Computed values

MACE-MPA-0 (machine-learned potential) predicts that MoTa$_3$W$_2$ (Cmm2) has a unit cell volume of 204.2 Å³, a number of atoms in the cell of 12 and a volume per atom of 17.02 Å³.

GGA-PBEsol gives TiNiCu (Cmcm) a unit cell volume (12 atoms) of 148.6 Å³.

r²SCAN gives CLa$_2$Si (P1) a unit cell volume of 770.2 Å³ and a number of formula units Z of 8.

GGA-PBEsol predicts that PuSi$_3$ (Pm$\bar{3}$m) (remark: not the ground state) has a unit cell volume (Z = 1) of 63.37 Å³.

OFR2 gives GaIn$_2$Zr (I4/mmm) a unit cell volume of 161.5 Å³ and a number of atoms in the cell of 8.

r²SCAN+rVV10 gives BiCl$_2$F (Immm) a unit cell volume (Z = 2) of 202.2 Å³.

HISS predicts that TiAu4 (I4/m) has a unit cell volume of 167.9 Å³, a number of atoms in the cell of 10 and a volume per atom of 16.79 Å³.

PET-MAD-S 1.6 (machine-learned potential) gives Cd$_2$F$_6$Sn (Cmcm) a unit cell volume of 504.2 Å³ and a number of atoms in the cell of 36.

GGA-PBEsol predicts that Cs$_3$F$_6$Ga (R$\bar{3}$) has a unit cell volume (hexagonal axes, 30 atoms) of 611.9 Å³.

MACE-MPA-0 (machine-learned potential) predicts that Al$_4$AsNSb$_2$ (R3m) has a unit cell volume (hexagonal axes) of 546.3 Å³ and a number of formula units Z of 3.

PET-OMat-S (machine-learned potential) gives C$_2$HfTi$_2$ (Immm) a unit cell volume of 133.2 Å³ and a number of formula units Z of 2.

HISS gives CoGe$_3$Li$_3$Ni$_5$ (Imm2) a unit cell volume of 258.5 Å³ and a number of formula units Z of 2.

r²SCAN predicts that the praseodymium iridium telluride Pr₃IrTe₂ (C2/m, no. 12) has a unit cell volume (Z = 4) of 750.5 Å³ and a volume per atom of 31.27 Å³.

PET-MAD-S 1.6 (machine-learned potential) predicts that MgScTa (I4mm) has a unit cell volume (Z = 2) of 125.0 Å³ and a volume per atom of 20.83 Å³.

HSE gives Al$_8$Cu$_3$Ir (Pm$\bar{3}$m) a unit cell volume (Z = 1) of 195.2 Å³.

r²SCAN predicts that TiMn4Co10Ge5 (I4/m) has a unit cell volume (40 atoms) of 466.0 Å³ and a volume per atom of 11.65 Å³.

r²SCAN predicts that Ag$_2$AsS$_3$ (Imm2) has a unit cell volume of 268.8 Å³, a number of atoms in the cell of 12 and a volume per atom of 22.40 Å³.

B3LYP gives α-VIr (Cmmm) a unit cell volume (8 atoms) of 112.6 Å³.

HSE predicts that C$_4$N$_4$PdRb$_2$ (P$\bar{1}$) has a unit cell volume (Z = 1) of 284.7 Å³.

r²SCAN predicts that Sc3TlN (Pm-3m) has a unit cell volume (Z = 1) of 88.25 Å³.

PET-OMAD-S (machine-learned potential) gives AlBGaInP$_4$ (I$\bar{4}$) a unit cell volume (Z = 2) of 300.6 Å³.

MACE-MPA-0 (machine-learned potential) gives CaO$_6$SnSrZr (F$\bar{4}$3m) a unit cell volume of 563.7 Å³ and a number of formula units Z of 4.

r²SCAN gives Ag$_6$GeSiTe$_8$ (Pm) a unit cell volume of 490.8 Å³ and a number of formula units Z of 1.

GGA-PBEsol gives AsBe$_2$Cs$_2$P (P$\bar{6}$m2) a unit cell volume of 147.5 Å³ and a number of atoms in the cell of 6.